First-principles data

| formula | space group | functional | result |
|---|---|---|---|
| Pu3Rb4SbTe8 | R-3m, No. 166 | r2SCAN+rVV10 | electrons per atom (filled shells, Rb 4p) 6.0; band centre from the valence band top (filled shells, Rb 4p) -11.36 eV; electrons per atom (filled shells, Pu 6d) 2.1; electrons per atom (filled shells, Pu 5f) 5.4; band centre from the valence band top (filled shells, Pu 5f) -0.59 eV; electrons per atom (filled shells, Sb 5s) 2.0 |
| TlNbOCl4 | C2 | r2SCAN+rVV10 | hole density of states mass 1.0 m_e; effective density of valence states at 300 K 2.6e+19 per cm³; distance to the next valence band 0.71 eV |
| In5Au2Ba | C2/m, No. 12 | DFT-r2SCAN | shear modulus 20.6 GPa; Young's modulus 54.9 GPa; Poisson ratio 0.33; density 8.94 g/cm³; hydrostatic bulk modulus 53.6 GPa; universal anisotropy index 1.3 |
| Sn2FeZnO6 | P1, No. 1 | r2SCAN+U | sizes of spin moments (with spin-orbit coupling, Fe) 3.41 μB |